DFT results

[r²SCAN+rVV10 shifted to the HSE06 gap] C16H26Cl2N4O4Pt [P-1, triclinic]: principal refractive index at 589 nm (axis inclined 7° to c) = 1.74, RI at 589 nm (vibration direction 49° from b) = 1.91, n(589 nm) at 14° from the a axis = 2.08
[Boltzmann equation in PET-MAD, on a structure that the potential relaxed and DFT didn't] In2AgRbSe4 [C2/c, monoclinic], temperature: 300: average lattice thermal conductivity at room temperature from the Boltzmann transport equation with a machine-learned potential = 0.50 W/m-K, phonon thermal conductivity in the direction of highest conductivity at room temperature from Boltzmann transport calculations with an ML potential = 0.62 W/m-K, smallest principal value of the MLIP-based BTE lattice thermal conductivity tensor at room temperature = 0.35 W/m-K, ratio of κL along the most conductive direction to that along the least conductive at room temperature (Boltzmann transport, ML interatomic potential) = 1.76, isotopically pure mean κL at room temperature (MLIP, BTE) = 0.50 W/m-K, average phonon broadening relative to mode frequency at room temperature from the BTE with a machine-learning force field = 3.73 %
[r²SCAN shifted to the HSE06 gap] GaNbO4 [Pnc2]: RI at 589 nm (along a) = 2.30, real part of the refractive index for E ∥ b at 589 nm = 2.30, c-axis refractive index at 589 nm = 2.13
[HSE06 hybrid DFT] InZnPS [R3m, rhombohedral]: calculated direct gap Eg^dir = 1.68 eV, calculated Eg^SOC = 1.63 eV, crystal density = 4.37 g/cc, energy above the lowest-energy combination of other phases = 64 meV atom⁻¹
[DFT (PBEsol)] ZnMgO2 [I-42d, tetragonal], biaxial ε∥ = -0.75%, (001) plane: CBM effective mass = 0.27 mₑ
[r2SCAN meta-GGA] Nb2Cu3O8 (112) [P-1, triclinic], top layer O, then O: surface energy σ = 0.79 J m⁻²
[r²SCAN+SOC] MnRuIrSn [F-43m]: μ_orb of Ru (spins ∥ [1 −1 1]) = -0.020 Bohr magnetons, μ_orb of Ru (spins ∥ [110]) = -0.006 Bohr magnetons
[r²SCAN+rVV10] magnesium(10-11) deposited on TiPtGe(110): smallest cross-interface atomic separation = 2.63 Å, interface dipole Δ = -0.244 eV
[r²SCAN+D3(BJ)] SrBi2HfO6 [R3], at 3 GPa: volume per atom = 14.9 Å3/atom
[r²SCAN+rVV10] NaCSO3Cl3·H2O [P2_1/c, monoclinic]: 3p orbital population per Cl atom (occupied states) = 5.0, occupied Cl 3p band center relative to the valence band maximum = -2.02 eV, 2p orbital population per O atom (occupied states) = 4.9, occupied O 2p band center relative to the valence band maximum = -2.53 eV
[PET-MAD-S 1.6 (machine-learned potential)] GaBaPO [P3m1, trigonal]: bulk modulus = 68 GPa
[r2SCAN meta-GGA] ZnPdPr [P-62m, hexagonal] (remark: metallic, and in good metals electrons carry most of the heat): Pugh's ratio B/G = 3.10, longitudinal speed of sound = 3.86 km/s, transverse sound velocity = 1.83 km/s, average sound speed v_avg = 2.06 km/s, Debye temperature θD = 222 K, minimum lattice thermal conductivity = 0.55 W/m-K
[HSE06 hybrid DFT] β-TiAl2O5 [Cmcm, orthorhombic], O 1s XPS peak: VBM-referenced binding energy (BE) = 526.94 eV
[r2SCAN meta-GGA] GaInBa3 [C2/m, monoclinic]: volume per atom = 43.1 Å3/atom
[RPA on RPBE's orbitals, for r²SCAN's lowest face] Y2AsSe [P4/mmm, tetragonal]: γ_RPA = 0.84 J m⁻²
[HSE06 hybrid DFT] ZnWN2 [P3m1]: E_form = -0.32 eV atom⁻¹
[r²SCAN+rVV10] non-crystalline SiO2-La2O3-TiO2-B2O3 (molar ratio 66.7:18.2:12.1:3) (remark: a learned potential made the glass; this method failed its lab check; its conductivities tend to be low): vibrational thermal conductivity at 100 K in the Allen–Feldman model = 0.361 W/m-K, vibrational thermal conductivity at 150 K in the Allen–Feldman model = 0.475 W/m-K, vibrational thermal conductivity at 200 K in the Allen–Feldman model = 0.554 W/m-K, vibrational thermal conductivity at 250 K in the Allen–Feldman model = 0.610 W/m-K, vibrational thermal conductivity at 400 K in the Allen–Feldman model = 0.711 W/m-K, vibrational thermal conductivity at 500 K in the Allen–Feldman model = 0.748 W/m-K
[r2SCAN meta-GGA] CdAg4Si2S7 [Cc, monoclinic] (remark: signs depend on the cell's orientation): r33^ion = 0.81 pm/V, r13^ion = -1.61 pm/V, r51^ion = -1.03 pm/V, r21^ion = 0.89 pm/V, r62^ion = 0.87 pm/V, r42^ion = 1.01 pm/V
[r²SCAN+SOC] GaCo4Ge3 [R3, rhombohedral]: spin part of the magnetisation = 0.36 T
[r²SCAN with HSE06 band edges] SrGaTaO5 [C2/c], N on O's site, site 8f at 0.1 0.2 0.6, in the growth that favours it most: defect formation energy E^f for a mid-gap Fermi level = 2.25 eV
[r2SCAN meta-GGA] Fe2K6O5 [Cm, monoclinic], +1.6% uniaxial strain parallel to [001]: calculated direct band gap = 1.980 eV
[r²SCAN+rVV10 with HSE06 band edges] ZnMg2Te3 [Cc, monoclinic], Zn-on-Te antisite, crystallographic site 4a located at 0.38, 0.08, 0.14: transition level ε(+1/+2) measured from the VBM = 1.05 eV, transition level ε(+1/+2) measured down from the CBM = 1.87 eV, transition level ε(0/+1) measured from the VBM = 1.24 eV, transition level ε(0/+1) measured down from the CBM = 1.69 eV, transition level ε(-1/0) measured from the VBM = 2.05 eV, transition level ε(-1/0) measured down from the CBM = 0.88 eV
[PBEsol+SOC] Pb [Fm-3m, cubic]: resistivity ρ at 300 K = 22.0 μΩ-cm [experiment: resistivity 21 μΩ cm (chemical lead)]
[r2SCAN meta-GGA] Fe3Ni [P4/mmm]: Fermi-level DOS projected onto Fe 3d orbitals (per eV per Fe atom) = 0.60, Fermi-level DOS projected onto Ni 3d orbitals (per eV per Ni atom) = 0.32